First-principles data

| crystal | space group | functional | remark | result |
|---|---|---|---|---|
| iridium vanadium oxide IrVO₄ | Cc | r2SCAN+rVV10 | - | unit cell volume (24 atoms) 246.2 Å³ |
| Hg2AuCu | P4/mmm | HSE | - | cell volume V (4 atoms) 72.90 Å³ |
| CI₄ (tetraiodomethane) | Fdd2 | HSE06+D3 | - | conventional cell volume 1691 Å³; number of formula units Z 8 |
| Sr₂PbBi₂Si₃O₁₂ | P2₁/m | r²SCAN | - | volume of the unit cell (Z = 2) 579.6 Å³ |
| intermetallic TaAu₂ | Immm | GGA-PBEsol | - | conventional cell volume 100.7 Å³; number of atoms in the cell 6 |
| Cd₃S₂Se | C2/m | PET-MAD-S 1.6 (machine-learned potential) | - | unit cell volume (Z = 4) 506.3 Å³ |
| Ta3N5 | Cmcm | PET-OMAD-S (machine-learned potential) | - | cell volume V (Z = 4) 405.6 Å³ |
| lithium indium aluminum telluride Li₃In₂AlTe₆ | I4̄2d | r²SCAN | - | unit cell volume (Z = 4) 1550 Å³; volume per atom 32.30 Å³ |
| Pt2CuAl | I4/mmm | GGA-PBEsol | - | volume of the conventional unit cell 108.9 Å³; number of formula units Z 2 |
| GePbCSn | P3m1 | DFT-LDA | - | cell volume 90.00 Å³; number of atoms in the cell 4 |
| intermetallic Au₂Zn | C2/m | vdW-DF3-opt1 | - | volume of the unit cell (6 atoms) 96.40 Å³; volume per atom 16.07 Å³ |
| hafnium zirconium nitride HfZrN₂ | C2/m | MACE-MPA-0 (machine-learned potential) | - | conventional cell volume 191.2 Å³; number of formula units Z 4 |
| WMnAs | P4/nmm | revTPSS | not the ground state | unit cell volume 93.34 Å³; number of atoms in the cell 6 |
| magnesium yttrium rhodium silicide MgYRh₂Si₂ | P3̄m1 | MS0 | - | volume of the conventional unit cell (Z = 1) 100.4 Å³ |
| intermetallic Zr₂Al₃ | P4/m | PET-MAD-S 1.6 (machine-learned potential) | - | unit cell volume (Z = 2) 185.5 Å³ |
| bcc aluminium | - | DFT-LDA | - | unit cell volume 32.65 Å³; number of atoms in the cell 2 |
| MgVN2 | P63/mmc | AM05 | - | volume of the conventional unit cell 71.69 Å³; number of atoms in the cell 8 |
| intermetallic Ta₆V₆PdPt₃ | R3 | GGA-PBEsol | - | volume of the unit cell (hexagonal axes, Z = 3) 731.4 Å³ |
| lanthanum cerium titanium oxide LaCe₃Ti₄O₁₂ | Pm | r2SCAN+U | - | unit cell volume (Z = 1) 250.2 Å³ |
| intermetallic Y₃Ag₄Ga₄ | Immm | r²SCAN | - | unit cell volume (22 atoms) 446.2 Å³ |
| U₂N₂Se | P3̄m1 | MACE-MPA-0 (machine-learned potential) | - | volume of the unit cell (5 atoms) 87.46 Å³ |
| intermetallic TiTa₂AlCo₈ | P3m1 | SevenNet-l3i5 (machine-learned potential) | - | cell volume 148.3 Å³; number of atoms in the cell 12 |
| GaAl3SbPAs2 | Amm2 | vdW-DF3-opt2 | - | volume of the conventional unit cell 383.5 Å³; number of formula units Z 2 |
| Ba4SbAs3 | P1 | PET-OMat-S (machine-learned potential) | - | unit-cell volume (8 atoms) 289.4 Å³ |